Computed values

Q: What does r2SCAN give for ZnPd4Zr5 in #123?
A: The theoretical band gap is 0.0 eV.

Q: What does HSE06 give for a (100)-oriented slab of In2Pd4Ca (thickness: approx. 8 Å, indexing: ordered cell, substitution: Tl for outermost In)?
A: The theoretical band gap is 0.0 eV.

Task: estimate the HSE06 result for CoCuF5 in #15.
Answer: theoretical band gap 3.8 eV

Q: What does HSE06 give for Mg4Y4Nd8O20BrCl3 in #1 (remark: 4f levels left out)?
A: The theoretical band gap is 5.4 eV.

Task: estimate the HSE06 result for InB3P4 in #160 (under an applied pressure of 10 GPa).
Answer: theoretical band gap 0.0 eV

Q: What does r2SCAN+rVV10 give for Ag2RbICl6 in #1?
A: The theoretical band gap is 1.4 eV.

Task: estimate the HSE06 result for GaInZn4O7 in #194 (+2.4% biaxial strain parallel to (0001)).
Answer: theoretical band gap 2.7 eV
In experiments on GaInZn4O7 (amorphous), the optical gap is 2.85 eV (298 K, nominal target composition, film Zn content differs, Tauc plot).

Q: What does HSE06 give for C7H14ClN10O6Pr in #2 (remark: 4f levels left out)?
A: The theoretical band gap is 5.3 eV.